CsTlInCl3 (#12)
functional: r2SCAN+SOC
energy separation of the spin-split valence bands: 0.00 meV
valence-band spin-splitting constant: 0.00 eV Å
conduction-band spin splitting: 0.00 meV
linear spin-splitting coefficient of the conduction band: 0.00 eV Å

10H-ZnS
functional: r2SCAN+SOC
energy separation of the spin-split valence bands: 0.00 meV
conduction-band spin splitting: 0.00 meV

C17H13BrN4O2 (#2)
functional: r2SCAN+SOC
energy separation of the spin-split valence bands: 0.00 meV
valence-band spin-splitting constant: 0.00 eV Å
conduction-band spin splitting: 0.00 meV
linear spin-splitting coefficient of the conduction band: 0.00 eV Å

Na2CaGeCl6 (R3)
functional: r2SCAN+SOC
energy separation of the spin-split valence bands: 0.00 meV
conduction-band spin splitting: 61 meV
linear spin-splitting coefficient of the conduction band: 0.25 eV Å

SrZrCl6 (R-3)
functional: r2SCAN+SOC
energy separation of the spin-split valence bands: 0.00 meV
valence-band spin-splitting constant: 0.00 eV Å
conduction-band spin splitting: 0.00 meV
linear spin-splitting coefficient of the conduction band: 0.00 eV Å

C16H16N6O8 (#5)
functional: r2SCAN+SOC
energy separation of the spin-split valence bands: 0.00 meV
conduction-band spin splitting: 0.00 meV

C6H17Cl2N3O5Pt (#2)
functional: r2SCAN+SOC
energy separation of the spin-split valence bands: 0.00 meV
valence-band spin-splitting constant: 0.00 eV Å
conduction-band spin splitting: 0.00 meV
linear spin-splitting coefficient of the conduction band: 0.00 eV Å

Fr3H2F (Immm)
functional: r2SCAN+SOC
energy separation of the spin-split valence bands: 0.00 meV
valence-band spin-splitting constant: 0.00 eV Å
conduction-band spin splitting: 0.00 meV
linear spin-splitting coefficient of the conduction band: 0.00 eV Å

CsK2AlF6 (#14)
functional: r2SCAN+SOC
energy separation of the spin-split valence bands: 0.00 meV
valence-band spin-splitting constant: 0.00 eV Å
conduction-band spin splitting: 0.00 meV
linear spin-splitting coefficient of the conduction band: 0.00 eV Å

K2Zn2Si8O19 (#5)
functional: r2SCAN+SOC
energy separation of the spin-split valence bands: 2 meV
conduction-band spin splitting: 0.00 meV

C9H14BrCl3 (#2)
functional: r2SCAN+SOC
energy separation of the spin-split valence bands: 0.00 meV
valence-band spin-splitting constant: 0.00 eV Å
conduction-band spin splitting: 0.00 meV
linear spin-splitting coefficient of the conduction band: 0.00 eV Å

NaSiBO4 (#173)
functional: r2SCAN+SOC
energy separation of the spin-split valence bands: 0.00 meV
conduction-band spin splitting: 0.00 meV

K2HBO2 (#36)
functional: r2SCAN+SOC
energy separation of the spin-split valence bands: 2 meV
conduction-band spin splitting: 1 meV

C6H4F2 (#14)
functional: r2SCAN+SOC
energy separation of the spin-split valence bands: 0.00 meV
valence-band spin-splitting constant: 0.00 eV Å
conduction-band spin splitting: 0.00 meV
linear spin-splitting coefficient of the conduction band: 0.00 eV Å

C8H5BrO3 (#14)
functional: r2SCAN+SOC
energy separation of the spin-split valence bands: 0.00 meV
valence-band spin-splitting constant: 0.00 eV Å
conduction-band spin splitting: 0.00 meV
linear spin-splitting coefficient of the conduction band: 0.00 eV Å

C12H13N5O5 (#4)
functional: r2SCAN+SOC
energy separation of the spin-split valence bands: 0.00 meV
conduction-band spin splitting: 0.00 meV